With r2SCAN meta-GGA, we obtain for ordered Ba<sub>0.5</sub>Sr<sub>0.5</sub>RuO<sub>3</sub> [No. 194] (at 6 GPa) a change in volume of -3.821 %.
Calculations on carbon dioxide (CO<sub>2</sub>) [No. 166] (at 6 GPa) with HSE06+D3 yield a change in volume of -27.64 %.
Calculations on SnSi5 [I-4m2] (at 4.5 GPa) with r2SCAN meta-GGA yield a change in volume of -4.685 %.
With r2SCAN meta-GGA, we obtain for Sr<sub>2</sub>CuO<sub>4</sub> [No. 139] (at 16 GPa) a change in volume of -9.856 %.
With r2SCAN meta-GGA, we obtain for SiSn [P-6m2] (at 1 GPa) a change in volume of -1.512 %.